{"formula": "KBaSrYTi4O12", "sg": "Amm2", "xc": "r2SCAN", "self-trapped electron level depth [eV]": 0.65, "self-trapping energy EST for electrons [eV]": 0.06, "depth of the small electron polaron state localised on titanium [eV]": 0.65}